{"compound": "Al2MgO6Ti", "space_group": "R-3, no. 148", "method": "PET-OMat-S (machine-learned potential)", "volume of the unit cell (hexagonal axes) [Å³]": 317.5, "number of formula units Z": 3}
{"compound": "YAuAgGa", "space_group": "Imm2", "method": "HISS", "cell volume (Z = 2) [Å³]": 156.6}
{"compound": "C2H10CeCl3O3", "space_group": "P-1", "method": "r²SCAN+rVV10", "unit cell volume (38 atoms) [Å³]": 450.7}
{"compound": "AlGaO6Zn3", "space_group": "R3m, no. 160", "method": "r2SCAN", "unit-cell volume (hexagonal axes, 33 atoms) [Å³]": 356.4}
{"compound": "Ga4Al3N7", "space_group": "R3m", "method": "PET-MAD-S 1.6 (machine-learned potential)", "unit cell volume (hexagonal axes) [Å³]": 461.1, "number of atoms in the cell": 42, "volume per atom [Å³]": 10.98}
{"compound": "Ra2Nb2O7", "space_group": "Cmc21", "method": "r2SCAN", "unit-cell volume (44 atoms) [Å³]": 705.3}
{"compound": "Pb2TiMnO6", "space_group": "Fm-3m", "method": "SevenNet-l3i5 (machine-learned potential)", "remark": "not the ground state", "cell volume [Å³]": 490.7, "number of formula units Z": 4}
{"compound": "AsBrFe2", "space_group": "P-6m2, no. 187", "method": "PET-OMat-S (machine-learned potential)", "unit cell volume [Å³]": 71.80, "number of formula units Z": 1, "volume per atom [Å³]": 17.95}
{"compound": "LiRu2Ta", "space_group": "Fm-3m, no. 225", "method": "PBEsol", "volume of the conventional unit cell (16 atoms) [Å³]": 221.5}
{"compound": "MoSi2-type Al2Os", "method": "PET-MAD-S 1.6+D3(BJ) (machine-learned potential)", "unit cell volume (Z = 2) [Å³]": 82.04}
{"compound": "NaLi2Sb", "space_group": "R3m", "method": "HSE06", "cell volume V (hexagonal axes) [Å³]": 300.2, "number of formula units Z": 3}
{"compound": "Al4La2O9", "space_group": "Pbam, no. 55", "method": "HSE06", "unit cell volume [Å³]": 363.3, "number of atoms in the cell": 30}
{"compound": "In8Si2SnTe19Tl4", "space_group": "C2, no. 5", "method": "r²SCAN+rVV10", "volume of the unit cell (Z = 2) [Å³]": 2408}
{"compound": "GeMoO4", "space_group": "I41md", "method": "r²SCAN+U", "cell volume V (Z = 4) [Å³]": 250.6}
{"compound": "Cr5Si", "space_group": "Cmmm, no. 65", "method": "r2SCAN", "volume of the conventional unit cell (12 atoms) [Å³]": 134.8}
{"compound": "Br4FeLi", "space_group": "I-4, no. 82", "method": "HISS", "volume of the conventional unit cell [Å³]": 410.2, "number of atoms in the cell": 12, "volume per atom [Å³]": 34.19}
{"compound": "HfOZr3", "space_group": "Pm-3m, no. 221", "method": "r2SCAN", "volume of the conventional unit cell (5 atoms) [Å³]": 93.20, "volume per atom [Å³]": 18.64}
{"compound": "Se2S", "space_group": "C2", "method": "r²SCAN+D3(BJ)", "unit cell volume (Z = 2) [Å³]": 157.8, "volume per atom [Å³]": 26.31}
{"compound": "Al2GaNP2", "space_group": "P3m1", "method": "revPBE+D3(BJ)", "unit cell volume (6 atoms) [Å³]": 100.8}
{"compound": "MgN2Zr", "space_group": "R-3m, no. 166", "method": "r2SCAN", "unit cell volume (hexagonal axes) [Å³]": 137.5, "number of formula units Z": 3}
{"compound": "A15 Mo3Sn", "method": "LDA", "unit cell volume (8 atoms) [Å³]": 127.6, "volume per atom [Å³]": 15.95}
{"compound": "Li4O5Zn3", "space_group": "I-4m2, no. 119", "method": "PBE", "unit-cell volume (Z = 2) [Å³]": 248.2}
{"compound": "Mg3Sc2Au2Zn", "space_group": "P-4m2", "method": "HSE06", "volume of the unit cell [Å³]": 150.0, "number of formula units Z": 1}
{"compound": "Re5Ga", "space_group": "Cmmm", "method": "r2SCAN", "volume of the conventional unit cell [Å³]": 176.0, "number of atoms in the cell": 12, "volume per atom [Å³]": 14.67}
{"compound": "Cd2Hg2SSe2Te", "space_group": "Pm, no. 6", "method": "PBEsol+D3(BJ)", "cell volume V [Å³]": 224.1, "number of formula units Z": 1, "volume per atom [Å³]": 28.01}
{"compound": "2H-VTe2", "space_group": "P63/mmc", "method": "BEEF-vdW", "conventional cell volume [Å³]": 164.2, "number of formula units Z": 2, "volume per atom [Å³]": 27.37}
{"compound": "Nb3O6Ti", "space_group": "R-3, no. 148", "method": "r2SCAN", "volume of the conventional unit cell (hexagonal axes) [Å³]": 784.2, "number of atoms in the cell": 60, "volume per atom [Å³]": 13.07}
{"compound": "AlGe2Hf3LaO18Sr5", "space_group": "Cm, no. 8", "method": "r2SCAN", "unit cell volume (Z = 2) [Å³]": 736.8}
{"compound": "AuTiZr2", "space_group": "P4/mmm, no. 123", "method": "SOGGA", "unit cell volume (Z = 1) [Å³]": 76.85}
{"compound": "AgAsF7", "space_group": "P21/m, no. 11", "method": "r2SCAN", "volume of the conventional unit cell (Z = 2) [Å³]": 266.6}
{"compound": "IrMo8O32Sc7", "space_group": "C2/m, no. 12", "method": "r2SCAN", "volume of the conventional unit cell (Z = 2) [Å³]": 1098, "volume per atom [Å³]": 11.44}
{"compound": "GePt4Si3", "space_group": "Pm, no. 6", "method": "r2SCAN", "volume of the unit cell [Å³]": 123.4, "number of formula units Z": 1, "volume per atom [Å³]": 15.43}